crystal; space group; theory; unit cell volume (Z = 1) [Å³]
trigonal VTaNbC₃; No. 156; PET-MAD-S 1.6 (machine-learned potential); 62.88